DFT results

- La₃ScIr₈ (No. 160): DFT-r2SCAN per-atom electron population of the occupied La(5d) states 2.3, La 5d-band center vs. E_F (occupied states) -3.12 eV, per-atom electron population of the occupied La(4f) states 0.3, La 4f-band center vs. E_F (occupied states) -2.06 eV, per-atom electron population of the occupied Sc(3d) states 1.7, Sc 3d-band center vs. E_F (occupied states) -2.51 eV
- orthorhombic HfSi₂(001) on an orthorhombic Si₂N₂O(100) substrate: r²SCAN+rVV10 minimum distance across the interface d_min 1.65 angstrom
- La₂Ir₄GaSn₃ (No. 115): DFT-HSE06 density of states within about 0.2 eV of the Fermi energy 0.555 states/eV per atom
- LiSi2N3 (Cmc21), O on N's site, site 4a at 0 0.23 0.57, in the growth that favours it most: r²SCAN with HSE06 band edges formation energy with the Fermi level at midgap 0.68 eV
- RbKZnO₂ (No. 107): DFT-r2SCAN lattice constant a 4.019 angstrom, cell length c 13.37 angstrom, calculated density 3.412 g/cm3, mean nearest-neighbour distance 2.139 angstrom, average distance between Rb and its 5 nearest neighbours 2.852 angstrom
- Ti2Ta4C3S3 (C2/c): DFT-r2SCAN avg. Bader vol. (Ti) 8.9 Å^3, avg. Bader vol. (Ta) 12.1 Å^3, avg. Bader vol. (C) 12.0 Å^3, avg. Bader vol. (S) 19.0 Å^3
- Ga₂Te₅ (No. 12): DFT-PBEsol avg. NN distance at the Ga site (9 neighbors) 3.366 angstrom
- PdPt₅Fe₂ (No. 139): PET-OMat-S (machine-learned potential) (remark: not the ground state) V/N 14.8 A^3/atom
- Zr3Zn2Al4 (C2/m): DFT-r2SCAN (remark: metallic, and in good metals electrons carry most of the heat) K/G 1.34, longitudinal elastic wave velocity (v_l) 6.56 km/s, shear wave velocity 4.01 km/s, average speed of sound 4.43 km/s, Debye temperature θ_D 507 K, minimum lattice thermal conductivity 1.2 W/(m·K)
- KCrP₂S₇ (No. 5): DFT-r2SCAN energy above the convex hull 0.0 meV/atom, cohesive energy per atom 3.61 eV atom⁻¹, calculated density 2.37 g/cm3
- HfZrVS₆ (No. 146), neutral vanadium-on-hafnium antisite, 36-atom cell, μ_i = μ_i(pure element): r²SCAN+D3(BJ)-ATM defect formation enthalpy ΔH_f 2.44 eV
- WTa₃ (No. 65): DFT-HSE06 density of states within about 0.2 eV of the Fermi energy 0.825 states/eV per atom, average Fermi velocity 5.707 10⁵ m/s
- PtCu₂Au (No. 225): DFT-r2SCAN 400–700 nm absorption cross section per volume of a sphere in water in the small-particle limit 23 μm²/μm³, 700–1350 nm absorption cross section per volume of a sphere in water in the small-particle limit 4.6 μm²/μm³
- SrPd₃Zn₉ (No. 12): DFT-r2SCAN V/N 16.1 A^3/atom
- MnGaAlO₄ (No. 63), at 600 kelvin: r²SCAN+U lattice thermal conductivity (k_L) 6.8 W/(m·K), isotopically pure κ_ph 6.8 W/(m·K), κ_lat (grain size 100 nm) 5.3 W/(m·K), lattice contribution to the thermal diffusivity 2.0 mm²/s, C_V 3.35 MJ/(m³ K), anharmonic phonon linewidth as a percentage of phonon frequency (weighted by heat capacity) 3.2
- Ir₅Rh (110) (No. 38), film 5.8 angstroms in thickness: DFT-PBEsol surface formation energy 2.94 J m-2
- KEuIrH₆ (No. 216), at 300 kelvin: DFT-r2SCAN 50% quantile of the κ_L-weighted phonon frequency distribution 46 cm-1, 90% quantile of the κ_L-weighted phonon frequency distribution 68 cm-1
- Sr₆Au₅Bi (No. 65): DFT-r2SCAN minimum strontium–gold bond distance d_min 3.29 angstrom, minimum strontium–bismuth bond distance d_min 3.39 angstrom
- Mg₆Ga₂N (No. 225): WC V/N 17.9 A^3/atom
- Pb3BeS4 (P4/mmm): PET-MAD-S 1.6 (machine-learned potential) bulk modulus B_0 32 GPa
- SrZrPd2 (P4/mmm): DFT-r2SCAN Sr 4d partial density of states at the Fermi level per eV per Sr atom 0.47, Zr 4d partial density of states at the Fermi level per eV per Zr atom 1.07, Pd 4d partial density of states at the Fermi level per eV per Pd atom 0.16
- EuThPd₂ (No. 11): DFT-r2SCAN density of states at the Fermi energy 0.77 per eV per atom
- IrNb₁₅N₂₀ (No. 8): DFT-r2SCAN V/N 11.2 A^3/atom
- Ca₄NiO₆ (No. 167), substitutional nitrogen impurity at the oxygen site (NO): r²SCAN with HSE06 band edges E_ZPL (hole capture, initial charge -1) 2.43 eV, relaxation energy E_rel (hole capture, initial charge -1) 0.54 eV, average vibrational quantum for hole capture by a center of charge -1 50 meV, Huang–Rhys factor (lower bound) for hole capture in the -1 charge state 10.8, classical hole capture barrier (q = -1) 1.66 eV, photoluminescence peak energy for radiative recombination of a valence-band hole with the defect in charge state -1 1.89 eV
- LaAcO₂Te (No. 59): Meep, on r²SCAN+rVV10 with the gap of HSE06 flat-lens zone efficiency η under 532 nm illumination 66 %
- Cs2TlInI4 (P2/m): r²SCAN+rVV10 energy separation between the two highest valence bands 0.53 eV
- cubic ZrRu(100) on a rhombohedral LiCoO₂(101̄4) substrate: r²SCAN+rVV10 (remark: this method failed a lab check: work of separation) work of interfacial separation 3.79 J m-2
- YZr2In (Cmcm): DFT-r2SCAN shear elastic modulus 29.6 GPa, elastic modulus 77.8 GPa, lateral contraction ratio ν 0.31, calculated density 6.16 g/cm3, bulk modulus 69.0 GPa, universal anisotropy index (5G_V/G_R + K_V/K_R − 6) 3.8
- Mg₄Ag₅In (No. 123): DFT-r2SCAN λ⟨ω²⟩ (r2SCAN, with any SOC correction) 70 meV², α²F-weighted log-average phonon energy from r2SCAN, including any correction for SOC 9.3 meV
- GaNbO4 (I41md): DFT-HSE06 calculated E_g (direct) 3.45 eV, calculated E_gap with SO coupling 3.44 eV
- zinc-blende GaP (F-43m), Mg on Ga's site next to O on P's site: DFT-HSE06 complex binding energy (Fermi energy at the valence band edge, energy released on pairing) 1.39 eV, complex binding energy (Fermi energy at mid-gap, energy released on pairing) 1.39 eV, complex binding energy (Fermi energy at the conduction band edge, energy released on pairing) 0.73 eV, complex binding energy (neutral pair from neutral constituents, energy released on pairing) 2.77 eV
- B1 LiF(100) on a hexagonal CdS(101̄0) substrate: r²SCAN+rVV10 work of interfacial separation 0.25 J m-2, minimum distance across the interface d_min 2.43 angstrom, interfacial dipole shift -1.09 eV